* NiTh2N3 in Immm, (110) surface: r2SCAN+rVV10 E_vac − E_F 2.9 eV
* rhombohedral francium gadolinium sulfide FrGdS₂ in R3̄m, no. 166: r2SCAN+rVV10 m_e* in the ab plane 0.47 m0, effective electron mass in the c direction 0.59 m0
* Na3TeCl7 in Cm: r2SCAN+rVV10 shifted to the HSE06 gap long-wavelength limit of the optical refractive index n_∞ 1.89, optical permittivity ε_opt 3.55, n(589 nm) 1.97, long-wavelength birefringence 0.056, birefringence (λ = 589 nm) 0.066, V-number 13
* IrGe2 in Cmce: r2SCAN imaginary part of the dielectric constant due to interband transitions at 3 eV 14, imaginary part of the dielectric constant due to interband transitions at 5 eV 13